Calculations on Ca3ZnGa3 (space group C2/m) with r2SCAN meta-GGA yield a ρ × λ (worst axis) of 35.4 ×10⁻¹⁶ Ω m².
Calculations on Cu7O3 (space group C2/c) with r2SCAN meta-GGA yield a crystallographic density Dx of 7.47 g/cm^3, a decomposition energy (negative if stable) of 42 meV atom⁻¹, a cohesive energy of 4.00 eV atom⁻¹ and an electronic density of states at the Fermi level N(EF) of 0.19 per eV per atom.
Calculations on PbGe3S2Te2 (space group R-3m) with MACE-MPA-0 (machine-learned potential) yield a formation enthalpy of -0.21 eV atom⁻¹.
Calculations on C7H7ClCoN2O4 (space group C2/c) with r²SCAN+rVV10 yield an E_exfol of 29.8 meV/Å^2, an E_exf per atom of 37 meV atom⁻¹, an ionisation energy I of the free-standing layer of 2.98 eV, an electron affinity of an isolated layer of 1.34 eV and a single-layer total magnetization of 3 μB per formula unit.